ScTlSb2O8 in Cmmm was studied in r2SCAN shifted to the HSE06 gap, where its a-axis refractive index at 589 nm equals 2.09, its index of refraction for b-polarized light (589 nm) equals 2.02 and its n (E ∥ c, λ = 589 nm) equals 2.15.
Within r2SCAN+rVV10 with HSE06 band edges, barium substituting for potassium (Ba_K) in GaNa3K6Sb4 in P6_3/mmc (under the most favorable growth conditions for the defect) (remark: further charges may be stable) is found to have a charge-state +1 formation energy (EF at the VB maximum) of -0.27 eV, a charge-state -1 formation energy (EF at the VB maximum) of 2.33 eV and a charge-state -2 formation energy (EF at the VB maximum) of 4.00 eV.
Pd2Ti3Zr in Amm2 was studied in r²SCAN, where its mass per unit volume equals 7.287 g/cm^3, its mean nearest-neighbor separation equals 2.751 angstrom, its lattice parameter a equals 4.463 angstrom, its lattice parameter b equals 4.467 angstrom, its length of lattice vector c equals 10.23 angstrom and its mean separation ⟨d⟩ between zirconium and its 14 closest neighbors equals 3.011 angstrom.
Ga4As3P in P-43m was studied in HSE06 with spin–orbit coupling, where its Seebeck coefficient S (undoped, DOS scattering, 900 K) equals -853 uV/K.